CdGaMn₂Ni₄ [R3̄m, No. 166]
functional: PBEsol
unit cell volume (hexagonal axes, Z = 3): 297.0 Å³
volume per atom: 12.37 Å³

Al₂LaO₆Y [P3̄m1, No. 164]
functional: MACE-MPA-0 (machine-learned potential)
unit cell volume: 128.7 Å³
number of atoms in the cell: 10